First-principles data

With r2SCAN meta-GGA, we obtain for CaAg2SiS4 (I222) a volume of the unit cell of 339.5 Å³ and a number of atoms in the cell of 16. Calculations on CoPt2Rh12 (I4/m) with DFT (PBEsol) yield a volume of the unit cell (Z = 2) of 406.2 Å³. With MACE-MPA-0 (machine-learned potential), we obtain for Nb2V2CN3 (Cmmm) a volume of the unit cell (Z = 2) of 160.0 Å³ and a volume per atom of 9.998 Å³. Calculations on Zr4ZnSi (P4/mcc) with r2SCAN meta-GGA yield a volume of the unit cell of 237.0 Å³ and a number of atoms in the cell of 12. With rVV10, we obtain for LiBO2 (P21/c) a volume of the unit cell of 149.1 Å³ and a number of atoms in the cell of 16. Calculations on Pb2ZrTiO6 (Pmm2) with MACE-MPA-0 (machine-learned potential) yield a volume of the unit cell of 147.3 Å³ and a number of atoms in the cell of 10. With r2SCAN meta-GGA, we obtain for quaternary Heusler MnRhCoSn a volume of the unit cell of 231.9 Å³, a number of atoms in the cell of 16 and a volume per atom of 14.50 Å³. With r2SCAN meta-GGA, we obtain for Hf3CN (R3m) a volume of the unit cell (hexagonal axes, Z = 3) of 214.9 Å³. Calculations on RbKLiP (P63mc) with rVV10 (remark: doubtful: it relaxed to a cell whose proportions differ from the given one's by over 8%) yield a volume of the unit cell of 242.2 Å³ and a number of formula units Z of 2. Calculations on RbTlI2 (R-3m) with HSE06 hybrid DFT yield a volume of the unit cell (hexagonal axes) of 580.3 Å³ and a number of formula units Z of 3. Calculations on B2 LuZn (Pm-3m) with r2SCAN meta-GGA yield a volume of the unit cell (2 atoms) of 41.42 Å³ and a volume per atom of 20.71 Å³. Calculations on KSnI3 (P4/mbm) with r2SCAN+rVV10 yield a volume of the unit cell (Z = 2) of 440.2 Å³. Calculations on FeTiIrO6 (P-31c) with r2SCAN+U yield a volume of the unit cell (18 atoms) of 188.1 Å³. Calculations on CeGa (R-3m) with DFT (PBEsol) yield a volume of the unit cell (hexagonal axes) of 125.7 Å³, a number of atoms in the cell of 6 and a volume per atom of 20.95 Å³. Calculations on BaSbS (P4/nmm) with r2SCAN meta-GGA yield a volume of the unit cell of 199.0 Å³ and a number of atoms in the cell of 6. Calculations on Sc2Se3 (C2/m) with MACE-MPA-0+D3(BJ) (machine-learned potential) yield a volume of the unit cell (20 atoms) of 467.2 Å³.